With SevenNet-0 (machine-learned potential), we obtain for the point defect F_O (site 1 of 3) in Al4CaSrO8 (Imm2) (1 in every 24 substituted) a ΔE_sub of 0.63 eV.
With r²SCAN with HSE06 band edges, we obtain for the point defect Ga_Ge in RhNbGe (F-43m) (in the growth environment that most promotes this defect) a formation energy (E_F = E_g/2) of 0.60 eV.
With PBEsol, we obtain for Sc6PtAuIn4 (I4/mmm) a DOS near E_F (about ±0.4 eV) of 0.772 states/eV per atom.
Calculations on Nb3CrSe6 (P1) with r2SCAN yield a local magnetic moment on Cr of 3.06 μ_B.